[r2SCAN+rVV10] monoclinic Tl2RbIF2 (P21/m): energy above the convex hull = 4 meV per atom, cohesive energy Ec = 3.30 eV/atom, mass density = 6.45 g/cm3, DFT+SOC formation energy = -1.783 eV/atom
[r²SCAN] rhombohedral PuPb2CsO6 (R3): energy above the convex hull = 107 meV per atom, cohesive energy Ec = 4.52 eV/atom, mass density = 7.34 g/cm3, DFT+SOC formation energy = -1.861 eV/atom
[r²SCAN] rhombohedral CaSnC2O6 (R-3): energy above the convex hull = 112 meV per atom, cohesive energy Ec = 5.63 eV/atom, mass density = 3.52 g/cm3, DFT+SOC formation energy = -1.867 eV/atom
[r2SCAN+rVV10] rhombohedral Eu2PbI6 (R-3m): energy above the convex hull = 7 meV per atom, cohesive energy Ec = 3.32 eV/atom, mass density = 5.44 g/cm3, DFT+SOC formation energy = -1.431 eV/atom
[r2SCAN+U] tetragonal MoGaO4 (I41md): energy above the convex hull = 20 meV per atom, mass density = 5.99 g/cm3
[r²SCAN] monoclinic Ti2Li2O5 (C2/m): energy above the convex hull = 75 meV per atom, cohesive energy Ec = 5.92 eV/atom, mass density = 2.78 g/cm3 [experiment: Ti2Li2O5 (cubic): density 3.5 g/cm³]
[r2SCAN+rVV10] triclinic C9H11ClN2O (P-1): energy above the convex hull = 156 meV per atom, cohesive energy Ec = 4.78 eV/atom, mass density = 1.42 g/cm3
[r2SCAN+rVV10] monoclinic UPb2Li2S6 (C2/m): energy above the convex hull = 60 meV per atom, cohesive energy Ec = 4.20 eV/atom, mass density = 5.35 g/cm3, DFT+SOC formation energy = -1.092 eV/atom
[r2SCAN+rVV10] In2ZrBr2Cl4 (C2/m): energy above the convex hull = 4 meV per atom, cohesive energy Ec = 3.71 eV/atom, mass density = 3.99 g/cm3
[r2SCAN+rVV10] cubic Na3AsSe4 (I-43m): energy above the convex hull = 0.0 meV per atom, cohesive energy Ec = 3.00 eV/atom, mass density = 3.92 g/cm3
[r2SCAN+U+rVV10] monoclinic MnBaH2Cl8 (C2/m): energy above the convex hull = 58 meV per atom, mass density = 2.84 g/cm3
[r²SCAN] orthorhombic AsPO5 (P212121): energy above the convex hull = 0.0 meV per atom, cohesive energy Ec = 4.67 eV/atom, mass density = 3.92 g/cm3
[r²SCAN] rhombohedral Rh3CaSr2O8 (R3m): energy above the convex hull = 128 meV per atom, cohesive energy Ec = 5.01 eV/atom, mass density = 5.54 g/cm3
[r²SCAN] monoclinic Zn2BaH6 (C2/m): energy above the convex hull = 48 meV per atom, cohesive energy Ec = 2.37 eV/atom, mass density = 4.05 g/cm3
[r²SCAN] trigonal ZnEuIO6 (P312): energy above the convex hull = 0.0 meV per atom, cohesive energy Ec = 3.92 eV/atom, mass density = 6.28 g/cm3, DFT+SOC formation energy = -1.476 eV/atom
[r²SCAN] Be2B24C (C222): energy above the convex hull = 0.0 meV per atom, cohesive energy Ec = 6.20 eV/atom, mass density = 2.50 g/cm3
[r2SCAN+U+rVV10] Fe2PtCl8 (C2/m): energy above the convex hull = 134 meV per atom, mass density = 3.39 g/cm3, DFT+SOC formation energy = -0.818 eV/atom
[r2SCAN+U] cubic V3CeBa4O12 (Im-3m): energy above the convex hull = 111 meV per atom, mass density = 6.37 g/cm3
[r²SCAN] cubic V4GaTe4Se4 (F-43m): energy above the convex hull = 36 meV per atom, cohesive energy Ec = 3.86 eV/atom, mass density = 5.88 g/cm3, DFT+SOC formation energy = -0.727 eV/atom
[r2SCAN+U] monoclinic UScLi4O6 (C2): energy above the convex hull = 48 meV per atom, mass density = 5.28 g/cm3
[r²SCAN] double perovskite YbSr2SbO6: energy above the convex hull = 0.0 meV per atom, cohesive energy Ec = 5.37 eV/atom, mass density = 6.81 g/cm3, DFT+SOC formation energy = -2.853 eV/atom
[r2SCAN+rVV10] monoclinic PaCaK2Se4 (P2/m): energy above the convex hull = 3 meV per atom, cohesive energy Ec = 4.54 eV/atom, mass density = 4.65 g/cm3, DFT+SOC formation energy = -1.826 eV/atom
[r²SCAN] monoclinic AgCe2Li3S6 (C2/m): energy above the convex hull = 37 meV per atom, cohesive energy Ec = 4.35 eV/atom, mass density = 4.10 g/cm3
[r2SCAN+rVV10] triclinic C9H10NO12Tb (P-1) (remark: 4f levels left out): energy above the convex hull = 101 meV per atom, mass density = 2.49 g/cm3